First-principles data

At the PBEsol level, D022 TaAl$_{3}$ shows a volume of the conventional unit cell (8 atoms) of 124.6 Å³.
At the PET-OMat-S (machine-learned potential) level, orthorhombic Co$_{2}$C in Pnnm, orthorhombic shows a volume of the conventional unit cell of 54.81 Å³ and a number of atoms in the cell of 6.
According to r2SCAN, double perovskite Ba$_{2}$CaWO$_{6}$ in Fm-3m, cubic has a volume of the conventional unit cell (40 atoms) of 593.7 Å³ and a volume per atom of 14.84 Å³.
At the rigid-ion Morse (force field) level, Ge2MgO7Ti in C2 shows a volume of the conventional unit cell of 260.3 Å³ and a number of atoms in the cell of 22.
At the rev-vdW-DF2 level, trigonal Ti$_{2}$S$_{2}$SeTe in P3m1, trigonal shows a volume of the conventional unit cell of 129.5 Å³ and a number of formula units Z of 1.
At the SevenNet-0 (machine-learned potential) level, monoclinic GaSc$_{2}$BN$_{4}$ in Pm, monoclinic shows a volume of the conventional unit cell (Z = 1) of 84.11 Å³.
At the PBE level, tetragonal CrRhPt$_{2}$ in P4/mmm, tetragonal shows a volume of the conventional unit cell of 58.00 Å³, a number of atoms in the cell of 4 and a volume per atom of 14.50 Å³.
According to LAK, orthorhombic ordered Ga$_{0.2}$Al$_{0.8}$N in Imm2, orthorhombic has a volume of the conventional unit cell of 214.7 Å³, a number of atoms in the cell of 20 and a volume per atom of 10.74 Å³.
At the vdW-DF3-opt1 level, triclinic HgGaCl$_{4}$ in P-1, triclinic shows a volume of the conventional unit cell (12 atoms) of 312.2 Å³.
At the HSE06 level, orthorhombic CsCaBr$_{3}$ in Cmcm, orthorhombic shows a volume of the conventional unit cell (Z = 4) of 741.5 Å³.
According to r2SCAN, CaBe2Ge2-type GdIr$_{2}$Si$_{2}$ has a volume of the conventional unit cell (10 atoms) of 167.3 Å³.
At the SevenNet-l3i5 (machine-learned potential) level, delafossite CuScO2 in R-3m shows a volume of the conventional unit cell (hexagonal axes, Z = 3) of 156.5 Å³.
According to r2SCAN+D3(BJ), FrCsKLaI6 in F-43m has a volume of the conventional unit cell (Z = 4) of 2120 Å³.
At the LDA level, monoclinic Ba$_{3}$SiSe$_{2}$S$_{2}$O in Cm, monoclinic shows a volume of the conventional unit cell of 494.3 Å³ and a number of formula units Z of 2.
At the r2SCAN level, tetragonal BaMgAsH in P4/nmm, tetragonal shows a volume of the conventional unit cell of 185.2 Å³ and a number of formula units Z of 2.
According to r2SCAN, monoclinic V$_{8}$Al$_{3}$ in C2/m, monoclinic has a volume of the conventional unit cell of 303.2 Å³, a number of atoms in the cell of 22 and a volume per atom of 13.78 Å³.
According to LDA, trigonal Ca$_{5}$ZnO$_{6}$ in P-3m1, trigonal has a volume of the conventional unit cell of 149.0 Å³, a number of formula units Z of 1 and a volume per atom of 12.42 Å³.
At the rVV10 level, rock-salt CoO in Fm-3m shows a volume of the conventional unit cell of 75.52 Å³ and a number of formula units Z of 4.
At the PBEsol+D3(BJ) level, stannite Cu$_{2}$CdGeSe$_{4}$ in I-42m, tetragonal shows a volume of the conventional unit cell (Z = 2) of 357.1 Å³.
According to PBEsol, IrCoGe in P63/mmc has a volume of the conventional unit cell of 75.69 Å³ and a number of atoms in the cell of 6.
According to PBEsol+D3, trigonal KMgPCl$_{6}$ in P312, trigonal has a volume of the conventional unit cell of 230.0 Å³ and a number of formula units Z of 1.
At the r2SCAN level, AgHg2InSe2S2 in Fmm2 shows a volume of the conventional unit cell of 865.1 Å³, a number of formula units Z of 4 and a volume per atom of 27.04 Å³.
At the SevenNet-l3i5 (machine-learned potential) level, tetragonal CdSnTe$_{2}$ in P4/mmm, tetragonal shows a volume of the conventional unit cell of 122.9 Å³, a number of atoms in the cell of 4 and a volume per atom of 30.73 Å³.
According to PBEsol, α-Al$_{2}$O$_{3}$ has a volume of the conventional unit cell (hexagonal axes) of 256.9 Å³ and a number of atoms in the cell of 30.
According to optB86b-vdW, hexagonal YAgZn in P-6m2, hexagonal has a volume of the conventional unit cell of 62.07 Å³ and a number of atoms in the cell of 3.
According to r2SCAN, orthorhombic NbAuZn$_{2}$ in Cmmm, orthorhombic has a volume of the conventional unit cell (Z = 2) of 126.2 Å³ and a volume per atom of 15.77 Å³.
At the r2SCAN level, orthorhombic Ba$_{2}$Si$_{5}$N$_{8}$ in Pmn2$_{1}$, orthorhombic shows a volume of the conventional unit cell (30 atoms) of 378.3 Å³.
According to vdW-DF2, trigonal ZrNb$_{2}$Si$_{2}$C$_{5}$ in P3m1, trigonal has a volume of the conventional unit cell (Z = 1) of 138.7 Å³.
According to PBE, CuScP2Se6 in P31c has a volume of the conventional unit cell (20 atoms) of 560.6 Å³ and a volume per atom of 28.03 Å³.
According to r2SCAN, K2TlInI4 in Fmmm has a volume of the conventional unit cell of 3135 Å³, a number of formula units Z of 8 and a volume per atom of 48.99 Å³.
According to r2SCAN, tetragonal YTiIr$_{2}$Al in I-4m2, tetragonal has a volume of the conventional unit cell of 184.2 Å³, a number of formula units Z of 2 and a volume per atom of 18.42 Å³.
According to PBE, orthorhombic SrInGe in Pnma, orthorhombic has a volume of the conventional unit cell (12 atoms) of 340.2 Å³.